Computed values

AgSnSe2 (I41/amd) by HSEsol → volume of the conventional unit cell 355.8 Å³, number of atoms in the cell 16
Hf2SnB2 (R-3m) by rev-vdW-DF2 → volume of the conventional unit cell (hexagonal axes) 219.8 Å³, number of formula units Z 3
Fe2Ni8B (Immm) by DFT-r2SCAN → volume of the conventional unit cell 230.8 Å³, number of formula units Z 2, volume per atom 10.49 Å³
MgCu3O4 (P-43m) by vdW-DF-cx → volume of the conventional unit cell (8 atoms) 91.77 Å³
HfNiGe (Pnma) by DFT-PBE → volume of the conventional unit cell (12 atoms) 185.8 Å³
HfSiO4 (P-3m1) by MACE-MPA-0 (machine-learned potential) → volume of the conventional unit cell 274.6 Å³, number of formula units Z 2, volume per atom 22.89 Å³
Cs3Cd2InBr8 (P-3m1) by r²SCAN+rVV10 → volume of the conventional unit cell 557.9 Å³, number of atoms in the cell 14
Sr2SeH2 (I4/mmm) by PET-OMAD-S (machine-learned potential) → volume of the conventional unit cell (Z = 2) 194.4 Å³, volume per atom 19.44 Å³
ZrGa2 (Cmmm) by DFT-PBE → volume of the conventional unit cell 216.6 Å³, number of formula units Z 4
Pt3S4Te2 (C2/m) by rev-vdW-DF2 → volume of the conventional unit cell 401.3 Å³, number of atoms in the cell 18
SrAuIn (P-1) by DFT-HSE06 → volume of the conventional unit cell 163.1 Å³, number of formula units Z 2, volume per atom 27.18 Å³
RuReO6 (R-3) by DFT-r2SCAN → volume of the conventional unit cell (hexagonal axes) 298.1 Å³, number of formula units Z 3
BaCa2MgCu (P4/mmm) by DFT-r2SCAN → volume of the conventional unit cell (5 atoms) 171.6 Å³
CaZnSn (C2/m) by N12 → volume of the conventional unit cell (Z = 4) 277.5 Å³
MgCd2ZnTe4 (P-42m) by DFT-HSE06 → volume of the conventional unit cell 266.0 Å³, number of formula units Z 1
K2(NO2)(NO3) (P21/m) by DFT-r2SCAN → volume of the conventional unit cell (18 atoms) 301.7 Å³